Q: What does r2SCAN meta-GGA give for Pd5Mg2 in C2/c?
A: The volume is 15 Å³ per atom.

Task: estimate the r2SCAN+U result for the (01-12) surface of BaNi2(AsO4)2 in R-3 (ending in O over Ni, from the bulk band edges).
Answer: surface electron affinity 3.2 eV

Task: estimate the r2SCAN meta-GGA result for Ba3Pd4Sn4 in Immm.
Answer: plasma frequency 3.45 eV, rms Fermi velocity 4.60 ×10⁵ m/s, resistivity times mean free path 20.3 ×10⁻¹⁶ Ω m², lowest plasma frequency 2.49 eV, highest plasma frequency 4.05 eV and resistivity times mean free path along best axis 16.0 ×10⁻¹⁶ Ω m²

Q: What does r2SCAN with HSE06's shift give for glassy Te0.53Ge0.32Sb0.15 (remark: a learned potential made the glass; this method failed a lab check: Tauc gap, between like materials)?
A: The calculated Tauc gap is 0.485 eV.

Q: What does r2SCAN+rVV10 give for LaSrRbBr6 in P-31c?
A: The mean Bader charge (Rb) is 0.87 e, the mean Bader charge (Sr) is 1.59 e, the mean Bader charge (La) is 2.03 e and the mean Bader charge (Br) is -0.75 e.

Q: What does r2SCAN + spin-orbit coupling give for Ta2Sr3O8 in C2/c?
A: The valence spin splitting is 0.00 meV, the valence spin splitting coefficient α is 0.00 eV Å, the conduction spin splitting is 0.00 meV and the conduction spin splitting coefficient α is 0.00 eV Å.

Q: What does RPBE give for rock-salt SmTe (4f electrons in the valence)?
A: The elastic constant C33 is 80.0 GPa, the elastic constant C44 is 14.8 GPa and the elastic constant C66 is 14.8 GPa.

Task: estimate the r2SCAN meta-GGA result for BeIn2S4 in I-42m.
Answer: rms displacement along one axis at 298 K (Be) 0.110 Å, rms displacement along one axis at 298 K (In) 0.103 Å and rms displacement along one axis at 298 K (S) 0.105 Å

Task: estimate the r2SCAN+rVV10 result for Y3Se2S2 in C2/m.
Answer: states at the Fermi level per eV per atom of its element (Y 4d) 0.48, states at the Fermi level per eV per atom of its element (Se 4p) 0.049 and states at the Fermi level per eV per atom of its element (S 3p) 0.041

Task: estimate the HSE06 hybrid DFT result for MnCoTlCl6 in P1.
Answer: calculated least direct gap 1.21 eV and calculated band gap with spin-orbit coupling 1.07 eV

Q: What does r2SCAN meta-GGA give for BeZr2P in P21/m?
A: The colour CIELAB (L*) is 73, the colour CIELAB (a*) is 2, the colour CIELAB (b*) is 2 and the colour CIELAB (C*) is 3.

Q: What does r2SCAN + spin-orbit coupling give for holes in Ca3Lu4O9 in R3 (remark: The holes are so heavy that they may hop rather than move in bands, which the calculation assumes)?
A: The Seebeck coefficient at 600 K (doping 1e+18 per cm³) is 780 μV/K, the Seebeck coefficient at 600 K (doping 1e+19 per cm³) is 582 μV/K, the Seebeck coefficient at 600 K (doping 1e+20 per cm³) is 384 μV/K and the Seebeck coefficient at 600 K (doping 1e+21 per cm³) is 190 μV/K.

Task: estimate the SG4 result for AuLaGe2 in R-3m.
Answer: volume 21 Å³ per atom

Q: What does PET-OMAD-S (machine-learned potential) give for Cd3Hg2Se5 in R3m?
A: The volume is 28 Å³ per atom.

Q: What does r2SCAN meta-GGA give for Sr2MgAu3Zn4 in P-4m2?
A: The elastic constant (C11) is 80.7 GPa, the elastic constant (C12) is 49.1 GPa, the elastic constant (C13) is 56.9 GPa, the elastic constant (C33) is 101 GPa, the elastic constant (C44) is 26.7 GPa and the elastic constant (C66) is 20.6 GPa.

Task: estimate the r2SCAN meta-GGA result for YAsS in Pnma.
Answer: field gradient Vzz (Y) 1.72 ×10²¹ V/m², field gradient's asymmetry (Y) 0.36, field gradient Vzz (As) -29.8 ×10²¹ V/m², field gradient's asymmetry (As) 0.21, quadrupole coupling size (As) 224 MHz and highest NQR line (As) 113 MHz

Q: What does r2SCAN meta-GGA give for Sn2InAgBa in I-4m2?
A: The field gradient Vzz (Ba) is 2.93 ×10²¹ V/m², the field gradient's asymmetry (Ba) is 0.00, the quadrupole coupling size (Ba) is 16.7 MHz, the highest NQR line (Ba) is 8.35 MHz, the field gradient Vzz (Ag) is -3.69 ×10²¹ V/m² and the field gradient's asymmetry (Ag) is 0.00.

Task: estimate the r2SCAN meta-GGA result for Pd12VTi3 in P4/mmm.
Answer: nearest neighbours (Ti–Pd) 2.71 Å, nearest neighbours (Pd–Pd) 2.75 Å and nearest neighbours (V–Pd) 2.75 Å

Q: What does r2SCAN+rVV10 give for Ta3Te4Se2 in C2/m?
A: The permittivity at 633 nm (ε1) is 4.0 and the permittivity at 633 nm (ε2) is 12.

Q: What does r2SCAN with HSE06 band edges give for substitutional selenium on the chlorine site in heidornite (Na2Ca3B5O18S2H2Cl)?
A: The unpaired electrons (charge +3) is 0.00, the unpaired electrons (charge +2) is 1, the unpaired electrons (charge +1) is 0.00, the unpaired electrons (charge 0) is 1 and the unpaired electrons (charge -1) is 0.00.

Task: estimate the r2SCAN meta-GGA result for Zn4Rh4La3 in Immm.
Answer: volume 20 Å³ per atom

Task: estimate the r2SCAN+rVV10 result for the 119Sn Mössbauer spectrum of CaMnSnBr6 in P-31c.
Answer: isomer shift against CaSnO3 or SnO2 (Sn) 4.23 mm/s, quadrupole splitting (Sn) -0.02 mm/s, field gradient Vzz (Sn) 0.23 ×10²¹ V/m² and field gradient's asymmetry (Sn) 0.00

Q: What does vdW-DF2 give for ordered Hf0.5Zr0.5PdGe2 in P4mm?
A: The density of states within about 0.4 eV of the Fermi level is 0.545 states/eV per atom.

Task: estimate the r2SCAN meta-GGA result for Th3P4 in I-43d.
Answer: band gap's slope at 300 K (by thermal expansion) 0.04 meV/K, band gap's zero point shift (by thermal expansion) 6 meV and band gap's shift at 300 K (by thermal expansion) 15 meV

Task: estimate the r2SCAN meta-GGA result for orthorhombic Zr2WO12P2.
Answer: energy of formation -2.9 eV per atom

Q: What does r2SCAN meta-GGA give for CuLaSeS in P21/c?
A: The mean phonon frequency (La) is 109 cm-1, the mean phonon frequency (Cu) is 109 cm-1, the mean phonon frequency (Se) is 136 cm-1 and the mean phonon frequency (S) is 240 cm-1.

Q: What does r2SCAN+U shifted to the HSE06 gap give for FeAl2SnO6 in P1?
A: The refractive index at long wavelengths is 1.91, the electronic permittivity is 3.65, the refractive index at 589 nm is 1.95, the birefringence at long wavelengths is 0.046, the birefringence at 589 nm is 0.056 and the onset of direct absorption at 1 per μm is 3.55 eV.

Q: What does r2SCAN+rVV10 give for C19H19NO in Cc?
A: The field gradient Vzz (O) is 16.8 ×10²¹ V/m², the field gradient's asymmetry (O) is 0.99, the quadrupole coupling size (O) is 10.4 MHz, the highest NQR line (O) is 2.75 MHz, the field gradient Vzz (N) is -9.82 ×10²¹ V/m² and the field gradient's asymmetry (N) is 0.32.

Task: estimate the r2SCAN meta-GGA result for AlNi4U in F-43m.
Answer: elastic constant (C11) 249 GPa, elastic constant (C12) 137 GPa and elastic constant (C44) 82.0 GPa

Q: What does r2SCAN meta-GGA give for In3TlS5 in C2/m?
A: The strongest infrared line is 170 cm-1, the strongest infrared line's intensity is 1113 km/mol, the total infrared intensity is 4022 km/mol and the highest polar longitudinal frequency is 347 cm-1.

Q: What does r2SCAN+rVV10 give for the D022 NbGa3(001)/trigonal BaMg2As2(0001) interface?
A: The shortest distance across is 2.58 Å and the interface dipole is 1.55 eV.

Task: estimate the r2SCAN meta-GGA result for Pt2RhFe in Cmmm.
Answer: mean Bader charge (Fe) 0.87 e, mean Bader charge (Rh) 0.07 e and mean Bader charge (Pt) -0.47 e